1. Cl1 Mn2 O4 P1 [Pna2₁, No. 33]: r²SCAN+U average phonon frequency of the Mn atoms 175 cm^-1, average phonon frequency of the P atoms 638 cm^-1, average phonon frequency of the O atoms 499 cm^-1, average phonon frequency of the Cl atoms 160 cm^-1
2. Fr2 O12 Sr1 V4 [P4/mmm, No. 123]: r²SCAN+U average phonon frequency of the Fr atoms 53 cm^-1, average phonon frequency of the Sr atoms 117 cm^-1, average phonon frequency of the V atoms 414 cm^-1, average phonon frequency of the O atoms 409 cm^-1
3. Cd1 In2 Se4 [I4̄2m, No. 121]: r²SCAN+rVV10 average phonon frequency of the Cd atoms 100 cm^-1, average phonon frequency of the In atoms 125 cm^-1, average phonon frequency of the Se atoms 145 cm^-1
4. As1 Bi2 Ca6 P1 [P2₁/c, No. 14]: r²SCAN+rVV10 average phonon frequency of the Ca atoms 156 cm^-1, average phonon frequency of the Bi atoms 61 cm^-1, average phonon frequency of the As atoms 149 cm^-1, average phonon frequency of the P atoms 242 cm^-1
5. Ce1 Li3 Sb2 [P3̄m1, No. 164]: r²SCAN average phonon frequency of the Li atoms 290 cm^-1, average phonon frequency of the Ce atoms 98 cm^-1, average phonon frequency of the Sb atoms 100 cm^-1
6. Ge2 O7 Sr1 Ti1 [C2, No. 5]: r²SCAN average phonon frequency of the Sr atoms 150 cm^-1, average phonon frequency of the Ti atoms 313 cm^-1, average phonon frequency of the Ge atoms 297 cm^-1, average phonon frequency of the O atoms 456 cm^-1
7. Mg2 O6 Sn1 Ti1 [R3, No. 146]: r²SCAN average phonon frequency of the Mg atoms 330 cm^-1, average phonon frequency of the Ti atoms 320 cm^-1, average phonon frequency of the Sn atoms 210 cm^-1, average phonon frequency of the O atoms 452 cm^-1
8. B2 C1 Pd2 Y1 [I4/mmm, No. 139]: r²SCAN average phonon frequency of the Y atoms 121 cm^-1, average phonon frequency of the Pd atoms 161 cm^-1, average phonon frequency of the B atoms 498 cm^-1, average phonon frequency of the C atoms 570 cm^-1